Within r²SCAN+U, CrVO4 (chromium vanadate) in Pmn21 is found to have an energy of the lowest non-altermagnetic order relative to the lowest altermagnetic order of -47.6 meV per magnetic atom.